CaVO3 (No. 11)
functional: r2SCAN
conventional cell volume (10 atoms): 145.7 Å³

C15H15Br2Cu2N3O3 (No. 2)
functional: r2SCAN+rVV10
conventional cell volume: 815.2 Å³
number of atoms in the cell: 80

ZrAgZn (P-6m2)
functional: r2SCAN
cell volume V (3 atoms): 53.17 Å³

InGaAs2 (P-4m2)
functional: PBEsol
cell volume V (12 atoms): 304.4 Å³
volume per atom: 25.37 Å³

CaPbSn2Se6 (No. 123)
functional: PET-OMat-S (machine-learned potential)
unit-cell volume (Z = 1): 297.3 Å³
volume per atom: 29.73 Å³

ZrSi2 (Cmcm)
functional: HSE06
conventional cell volume: 198.5 Å³
number of atoms in the cell: 12

CuInSn (No. 11)
functional: r2SCAN
cell volume (Z = 2): 129.6 Å³

infinite-layer LaNiO2
functional: r2SCAN
volume of the conventional unit cell (Z = 1): 52.56 Å³
volume per atom: 13.14 Å³